compound; space group; functional; remark; result
vanadium dioxide fluoride; P2₁; r2SCAN+rVV10; -; magnetic moment 0.00 μB/formula unit
In16Sn16O55Se; Cmm2; r²SCAN; -; magnetic moment 0.00 μB/formula unit
LiYZrO4; Pmc21; r²SCAN; -; total spin moment 0.00 μB per formula unit
KMg₃Pd(AsO₄)₃; C2/c; r²SCAN; -; total magnetic moment 0.00 μB/formula unit
yttrium iron carbide (Y₇Fe₄C₉); C2/m; r²SCAN; -; total magnetic moment 0.00 μB/formula unit
scandium iron carbide (Sc₂FeC₂); C2/m; r²SCAN; -; net magnetic moment 0.00 μB/formula unit
CaZn2(O2)(PO4)2; C2/c; r²SCAN; -; magnetic moment 0.00 μB per formula unit
barium bismuth nitride (Ba₃BiN₄); Immm; r²SCAN; -; total magnetic moment per formula unit 0.00 μB
MnAs₂O₇; C2; r²SCAN; -; net moment 0.00 μB/formula unit
Rh-Pt compound RhPt₃; I4/mmm; r²SCAN; -; magnetic moment per formula unit 2.05 μB
Co-Ag-Cu-In compound Co₂AgCu₂In; P3m1; MS-B86bl; another spin order may be lower; magnetic moment 3.05 μB/formula unit
YAlO3; Imma; r²SCAN; -; net moment per formula unit 0.00 μB